DFT results

crystal	space group	theory	calculated band-gap energy [eV]
ZnTlAlS4	I-4, #82	HISS	2.82
TiSiO4	F-43m, #216	r2SCANh	5.62
InCrF5	Immm, #71	DFT-HSE06	3.23
SnGe3	P-4m2	DFT-HSE06	0.00